Simulation summary

| crystal | space group | method | result |
|---|---|---|---|
| orthorhombic SrCa2Rh6P6 | Immm | DFT (r2SCAN) | unit cell volume (30 atoms) 506.7 Å³; volume per atom 16.89 Å³ |
| monoclinic CeWO4 | C2/c | CHGNet 0.3.0 (machine-learned potential) | unit cell volume (Z = 4) 322.3 Å³; volume per atom 13.43 Å³ |